Computed values

r²SCAN+rVV10 run on Rb2PbF6 (rubidium hexafluoroplumbate(IV)) in Cmcm finished: unit cell volume (Z = 4) = 571.0 Å³
r²SCAN+rVV10 run on Pb2PoS in R-3m finished: unit cell volume (hexagonal axes, 36 atoms) = 1123 Å³
r²SCAN+rVV10 run on RbYSe2O6 in Pnma finished: unit cell volume = 670.0 Å³, number of atoms in the cell = 40
r2SCAN run on Fe2CoNi in P4/mmm finished: unit cell volume = 45.80 Å³, number of atoms in the cell = 4
PBEsol run on GaMgLiO3 in Imm2 finished: volume of the conventional unit cell (Z = 2) = 106.6 Å³, volume per atom = 8.881 Å³
r²SCANh run on Mg2Pb2SnS5 in R3m finished: unit cell volume (hexagonal axes, 30 atoms) = 676.5 Å³, volume per atom = 22.55 Å³
PET-MAD-S 1.6 (machine-learned potential) run on AgAuZrHf in P4mm finished: cell volume V (Z = 1) = 78.54 Å³, volume per atom = 19.64 Å³
PET-OMAD-S (machine-learned potential) run on TiV2C2 in Immm finished: conventional cell volume (Z = 2) = 107.9 Å³
HSE06 run on MoCr4V2Ta in Pmmm finished: unit cell volume = 103.4 Å³, number of atoms in the cell = 8
r²SCAN+rVV10 run on AlCu3K3F12 in R-3m finished: conventional cell volume (hexagonal axes, Z = 3) = 727.3 Å³
LDA run on AuIr2Zr in P4/mmm finished: cell volume V (Z = 1) = 62.25 Å³, volume per atom = 15.56 Å³
PBEsol run on Mo3C2 in R-3c finished: cell volume (hexagonal axes) = 344.4 Å³, number of atoms in the cell = 30
PBEsol run on Al2BAs3 in I-4m2 finished: unit cell volume = 235.6 Å³, number of formula units Z = 2
LDA run on Zn4As in Pm-3m finished: cell volume V (5 atoms) = 106.1 Å³, volume per atom = 21.22 Å³
rev-vdW-DF2 run on Mo3W3Te8 in R-3 finished: volume of the conventional unit cell (hexagonal axes) = 2148 Å³, number of formula units Z = 6
rigid-ion Morse (force field) run on BaSiO3 (barium metasilicate) in P2_12_12_1 finished: cell volume = 329.2 Å³, number of atoms in the cell = 20
r²SCANh run on Ca23PtSb8(BO3)8 in P-6m2 finished: unit-cell volume (Z = 1) = 1155 Å³, volume per atom = 18.05 Å³
r2SCAN run on Ni16MgCa2 in R3m finished: volume of the unit cell (hexagonal axes, Z = 3) = 718.2 Å³
PET-MAD-S 1.6 (machine-learned potential) run on Ta2AgLaO7 in I-4m2 finished: unit cell volume (22 atoms) = 323.4 Å³, volume per atom = 14.70 Å³
PBE run on fcc platinum finished: unit cell volume (4 atoms) = 62.44 Å³
LDA run on wurtzite LiBr in P63mc finished: cell volume = 91.88 Å³, number of atoms in the cell = 4
HSE06+D3 run on WSeS (tungsten sulfide selenide) in P-6m2 finished: conventional cell volume = 106.8 Å³, number of atoms in the cell = 6
PBEsol run on AlInSbAs in Pmm2 finished: conventional cell volume = 113.7 Å³, number of atoms in the cell = 4, volume per atom = 28.42 Å³
r²SCAN+D3(BJ) run on NbO2 (niobium(IV) oxide) in P6_3/mmc finished: volume of the unit cell (12 atoms) = 147.4 Å³, volume per atom = 12.28 Å³